Calculated properties

Formula  Symmetry  Functional  Cell volume (Z = 2) [Å³]
V2WMoC3  Cm  r2SCAN  147.7